LuHfNbO₆ (C2/c, no. 15) / PBE / net spin moment: 0.00 Bohr magnetons per atom
TbAu₂Pb₅ (Amm2, no. 38) / r2SCAN (remark: 4f moments left out) / net spin moment: 0.00 Bohr magnetons per atom
InAl₃O₃N₂ (P6₃mc, no. 186) / r2SCAN / net spin moment: 0.00 Bohr magnetons per atom
BaIr₂B₂ (I4/mmm, no. 139) / r2SCAN / net spin moment: 0.00 Bohr magnetons per atom